DFT results

Co5Pd [P4/mmm] by SevenNet-l3i5 (machine-learned potential) -> bulk modulus B 159 GPa
Ba3Hf2O5S2 [I4/mmm] by r²SCAN -> bulk modulus B 98 GPa
CdMn2O6U [R3] by r2SCAN+U -> bulk modulus B 129 GPa
CdIn2O6Pb [R-3] by GGA-PBEsol -> bulk modulus B 116 GPa
Mg3MnSe4 [Pmn2_1] by r2SCAN+rVV10 -> bulk modulus B 52 GPa
Cu2PdPt [Fm-3m] by MACE-MPA-0 (machine-learned potential) -> bulk modulus B 162 GPa
eta-carbide-type Ni2OTi4 by optB86b-vdW -> bulk modulus B 179 GPa
CaCuIrLa [Amm2] by r²SCAN -> bulk modulus B 64 GPa
AsBi2Cd6Ti15 [Fmmm] by PET-MAD-S 1.6 (machine-learned potential) -> bulk modulus B 100 GPa
AuPd4Zn3 [P4/mmm] by r²SCAN -> bulk modulus B 161 GPa
InPt2SbTi2 [I-42d] by r²SCAN -> bulk modulus B 147 GPa
Cu5RhZn6 [Cmmm] by r²SCAN -> bulk modulus B 142 GPa
Al2BaPd3 [P6/mmm] by r²SCAN -> bulk modulus B 98 GPa
Al6La2PtSi4 [R-3m] by r²SCAN -> bulk modulus B 88 GPa
monoclinic BiCrO3 by r2SCAN+U -> bulk modulus B 140 GPa
Ru3RhAl4 [I4/mmm] by r²SCAN -> bulk modulus B 220 GPa
Na2SrCl4 [Cmcm] by r²SCAN -> bulk modulus B 27 GPa
Y2AsP [P4/mmm] by r²SCAN -> bulk modulus B 86 GPa
RhS6Ti3 [R-3] by r²SCAN -> bulk modulus B 87 GPa
Al2F2K2O3 [C2/m] by r²SCAN -> bulk modulus B 46 GPa
Sn2Ta [I4/mcm] by HSE -> bulk modulus B 114 GPa
GeOSe2Sr [P2_12_12_1] by r²SCAN -> bulk modulus B 25 GPa
As2SbSc6Te3 [C2/m] by r²SCAN -> bulk modulus B 73 GPa
BIrPd [Fdd2] by r²SCAN -> bulk modulus B 249 GPa
BaCa2Pb [Cmcm] by HSE -> bulk modulus B 22 GPa
DyPdSb [P6_3mc] by r²SCAN -> bulk modulus B 94 GPa
AsSe5Zr4 [C2/m] by GGA-PBEsol -> bulk modulus B 66 GPa
As2CoRhTi2 [Pm] by r²SCAN -> bulk modulus B 172 GPa
Co3Mn5 [P4/mmm] by r²SCAN -> bulk modulus B 137 GPa
Bi2Mg2Zn [Ibam] by r2SCAN+rVV10 -> bulk modulus B 45 GPa
Hf6RuTeSe [P-6] by PET-OMat-S (machine-learned potential) -> bulk modulus B 116 GPa
AlRuZr [Cmcm] by r²SCAN -> bulk modulus B 163 GPa